| formula | space group | functional | result |
|---|---|---|---|
| SrAl2S4 | I422 | DFT (PBEsol) | cell volume 318.5 Å³; number of atoms in the cell 14 |
| CuS2C2O6F6 | P-1, #2 | SevenNet-0+D3(BJ) (machine-learned potential) | cell volume (17 atoms) 216.2 Å³ |